- MgCdZnS₃ [Imm2]: PET-OMat-S (machine-learned potential) volume of the unit cell (Z = 2) 276.7 Å³